Computed values

When NaAgMoO4 (Pnma) is calculated with DFT (r2SCAN), the nearest-neighbour Mo–O distance is 1.77 Å, the nearest-neighbour Ag–O distance is 2.28 Å and the nearest-neighbour Na–O distance is 2.31 Å.
We ran DFT (r2SCAN) on KNbS2 (P63/mmc) (at 300 kelvin) and found that its lattice thermal conductivity along the a axis is 16 W/(m K), its LTC along the b-axis is 16 W/(m K) and its κL,c is 5.8 W/(m K).